Simulation summary

DFT-PBEsol predicts that cubic Ba2HfFeO6 in Fm-3m, no. 225 has a unit-cell volume of 503.9 Å³ and a number of formula units Z of 4.
DFT-r2SCAN gives orthorhombic Ni2Au7Ga3 in Pmmm, no. 47 a unit cell volume (12 atoms) of 190.1 Å³.
PET-OMat-S (machine-learned potential) predicts that trigonal Ga2AlBAs4 in P3m1, no. 156 has a unit cell volume (Z = 1) of 170.0 Å³.
PET-MAD-S 1.6 (machine-learned potential) predicts that LaCu3Al2 in P6/mmm has a cell volume V of 99.64 Å³ and a number of formula units Z of 1.
r2SCAN+rVV10 gives trigonal Mg3SnP2Se2 in P3m1, no. 156 a unit cell volume (Z = 1) of 206.1 Å³.
HSE12 predicts that trigonal Cd4OTe3 in P3m1, no. 156 has a unit-cell volume of 241.1 Å³ and a number of atoms in the cell of 8.
DFT-r2SCAN predicts that GdZn15GaGe15As24P8 in P1 has a unit cell volume of 1412 Å³ and a number of formula units Z of 1.
GFN1-xTB (tight binding) gives monoclinic Ge2C3 in C2/m, no. 12 a unit cell volume (Z = 4) of 226.4 Å³ and a volume per atom of 11.32 Å³.
DFT (LDA) gives Pb2SiN4 in Pm a unit cell volume (Z = 2) of 195.3 Å³.
CHGNet 0.3.0 (machine-learned potential) gives tetragonal GaAlSb2 in P-4m2, no. 115 a cell volume V of 119.3 Å³ and a number of formula units Z of 1.
LAK predicts that NiAs-type ZrTe in P63/mmc, no. 194 has a conventional cell volume of 99.90 Å³, a number of formula units Z of 2 and a volume per atom of 24.98 Å³.
SevenNet-l3i5 (machine-learned potential) gives tetragonal KNaTa2Se6 in P4/mmm, no. 123 a unit cell volume (10 atoms) of 271.6 Å³.